First-principles data

Calculations on Fe substituting for Mo (site 2 of 4) in W3Mo5 (P4mm) (1 in 20) with DFT-r2SCAN yield a lattice parameter a of 4.457 angstrom, a lattice parameter c of 6.305 angstrom, an average distance from the impurity site to the 8 nearest atoms of 2.726 angstrom and a volume change per atom of -0.611 %.
With DFT-r2SCAN, we obtain for orthorhombic ZrIr$_{6}$Al$_{5}$ (Cmmm) a density of electronic states at ε$_{F}$ of 0.24 per eV per atom.
With DFT-HSE06, we obtain for Ba2AuScO4 (P4/mmm) a calculated smallest direct band-gap energy E$_{g}$,dir of 3.10 eV, a calculated band gap with SOC of 2.90 eV and a calculated lowest direct bandgap including spin-orbit interaction of 3.03 eV.
With DFT-HSE06, we obtain for the Sb$_{W}$ defect in 2H-tungsten diselenide a (0/1−) thermodynamic transition level above the valence band edge of 0.55 eV and a (0/1−) thermodynamic transition level below the conduction band edge of 0.97 eV.
With DFT-r2SCAN, we obtain for the (11-20) hexagonal Rh$_{2}$Zn$_{4}$GeSi surface (P-6m2) (4.1 Å thick) a WF of 4.7 eV.
With DFT-r2SCAN, we obtain for tetragonal Ca$_{3}$LaIn$_{4}$ (P4/mmm) an average Bader charge of Ca of 1.31 e, an average Bader charge of La of 1.17 e and an average Bader charge of In of -1.27 e.
Calculations on W on Nb's site in Li4TaNb3O12 (R3) (site 3a at 0 0 0.11) with r2SCAN with HSE06 band edges (remark: further charges may be stable) yield a zero-phonon line for hole capture in charge state 0 of 4.25 eV, a d$_{FC}$ (hole capture, initial charge state 0) of 0.68 eV, an average vibrational quantum for hole capture by a center of charge 0 of 64 meV, a Huang–Rhys factor (lower bound) for hole capture in the 0 charge state of 10.5, a crossing-point barrier for nonradiative multiphonon hole capture by the center in charge state 0 of 4.72 eV and a luminescence peak if a centre of charge 0 captures a hole radiatively of 3.57 eV.
With DFT-r2SCAN, we obtain for a-Si-Y-O (cation ratio Si:Y = 70:30) (remark: a learned potential made the glass) an ε(0) of 7.622.
Calculations on layered LiRhO$_{2}$ with DFT-HSE06 yield a calculated E$_{g}$ of 3.4 eV.
Calculations on Hf5CoSn3 (P63/mcm) with r2SCAN+SOC yield a magnetocrystalline anisotropy energy of -0.57 meV per magnetic atom.
Calculations on TbCoSi2 (Cmcm) with DFT-r2SCAN yield a modulus of rigidity of 66.9 GPa, a Young's modulus of 172 GPa, a Poisson's ratio ν of 0.29, a ρ$_{calc}$ of 7.05 g/cm3, an inverse volume compressibility of 133 GPa and a Ranganathan–Ostoja-Starzewski anisotropy index of 0.19.
Calculations on Sr2CuPuS5 (Cmc21) with DFT-r2SCAN yield a distance to the convex hull of 49 meV atom⁻¹, a cohesive energy of 4.56 eV atom⁻¹, a ρ$_{calc}$ of 5.05 g/cm3 and a heat of formation with spin-orbit effects included of -1.742 eV atom⁻¹.
With r2SCAN shifted to the HSE06 gap, we obtain for Cl4F2IrK2 (#139) a calculated absorption onset relative to the band gap of 1.04 eV, a direct absorption onset at α = 10 μm⁻¹ of 2.84 eV, an α$_{direct}$ at λ = 589 nm of 0.45 per μm and an ideal solar conversion efficiency of a 0.5 micron thick PV cell without phonon-assisted absorption of 4.8 %.
With r2SCAN+rVV10, we obtain for monoclinic BaAgAsS$_{3}$ (C2/m) a density-of-states mass of conduction electrons of 0.65 mₑ, a conduction band effective density of states N$_{c}$ at room temperature of 1.3e+19 per cm³, a gap to the next-higher conduction band of 0.35 eV, a hole effective mass m$_{p}$* of 1.3 mₑ, a hole density-of-states effective mass of 2.5 mₑ and an effective density of states for holes at room temperature of 1e+20 per cm³.
With r2SCAN+rVV10, we obtain for monoclinic ordered In$_{0.5}$Al$_{0.5}$S (C2/m) an average volume per atom of 25 Å³ per atom.
With r2SCAN+rVV10, we obtain for Ag (111) in contact with YAlO$_{3}$ (001) an interfacial distance of 2.21 angstrom.
With HSE06+SOC, we obtain for ZnTe/Zn0.1875Cd0.8125Se0.9375Te0.0625 on ZnTe(001) a conduction band offset E$_{c}$(Zn$_{0.1875}$Cd$_{0.8125}$Se$_{0.9375}$Te$_{0.0625}$) − E$_{c}$(ZnTe) of -1.26 eV, a valence band offset E$_{v}$(ZnTe) − E$_{v}$(Zn$_{0.1875}$Cd$_{0.8125}$Se$_{0.9375}$Te$_{0.0625}$) of 0.677 eV, a calculated band gap E$_{g}$ of ZnTe of 1.99 eV and a calculated band gap E$_{g}$ of Zn$_{0.1875}$Cd$_{0.8125}$Se$_{0.9375}$Te$_{0.0625}$ of 1.40 eV.
Calculations on orthorhombic RbSbSiO$_{5}$ (Pna2$_{1}$) with r2SCAN, an upper bound yield a polar well depth of 5.2 meV atom⁻¹ and a polarisation switching energy barrier E$_{b}$ of 5.2 meV atom⁻¹.
Calculations on cubic TiFeNiGa (F-43m) with DFT-r2SCAN yield a C11 of 246 GPa, a C12 of 129 GPa and a C44 of 114 GPa.
With r2SCAN+rVV10, we obtain for monoclinic Rb$_{3}$BiSc$_{2}$Se$_{6}$ (C2/m) an average volume per atom of 29 Å³ per atom.
With r2SCAN+D3(BJ), we obtain for O substituting for F in K5H4F (Immm) (1 in 5) a net spin magnetisation per cell of 1 Bohr magnetons and a largest single-site spin moment (m$_{max}$) of 0.923 Bohr magnetons.
Calculations on Al in contact with AlP (001) with DFT-r2SCAN yield a γ$_{int}$ of 1.08 J/m².
With HSE06+SOC, we obtain for holes in Ba2UO2(PO4)2 (P-1) (remark: The holes are so heavy that they may hop rather than move in bands, which the calculation assumes) a highest power factor normalised by the relaxation time at room temperature of 2.1 ×10¹⁰ W/(m K² s) and a highest power factor normalised by the relaxation time at 600 K of 1.9 ×10¹⁰ W/(m K² s).
Calculations on an amorphous Nb$_{0.8}$B$_{0.2}$O$_{2.3}$/GaN stack with dielectric-dependent PBE0 (remark: a learned potential made the glass) yield a calculated band gap of the dielectric of 5.127 eV.